Computed values

compound	symmetry	functional	relative energy E_rel (reference: R3m structure) [meV/atom]
FeCu2Al4	R-3m, rhombohedral	MACE-MPA-0 (machine-learned potential)	-36.00